{"formula": "TiCoPtRu", "sg": "Pmmm", "xc": "DFT (PBE)", "unit cell volume (Z = 1) [Å³]": 54.61}
{"formula": "4H-germanium", "sg": "#194", "xc": "Tersoff (force field)", "unit cell volume (8 atoms) [Å³]": 181.1, "volume per atom [Å³]": 22.63}
{"formula": "tetragonal Cu2AgMg", "sg": "#139", "xc": "r2SCAN+SOC", "unit cell volume (Z = 2) [Å³]": 115.6}
{"formula": "hexagonal V2CO", "sg": "#194", "xc": "HSE06 hybrid DFT", "unit cell volume [Å³]": 71.68, "number of formula units Z": 2, "volume per atom [Å³]": 8.960}
{"formula": "orthorhombic Zn5S4Te", "sg": "#44", "xc": "PET-OMAD-S+D3(BJ) (machine-learned potential)", "unit cell volume [Å³]": 402.4, "number of formula units Z": 2, "volume per atom [Å³]": 20.12}
{"formula": "monoclinic Mg6S4SeTe", "sg": "#8", "xc": "PET-OMat-S (machine-learned potential)", "unit cell volume (24 atoms) [Å³]": 609.2}
{"formula": "orthorhombic NbRuO4", "sg": "#65", "xc": "DFT (PBEsol)", "unit cell volume [Å³]": 132.5, "number of atoms in the cell": 12, "volume per atom [Å³]": 11.05}
{"formula": "orthorhombic Ga5Ni2Ba", "sg": "#71", "xc": "r2SCAN meta-GGA", "unit cell volume [Å³]": 290.7, "number of formula units Z": 2, "volume per atom [Å³]": 18.17}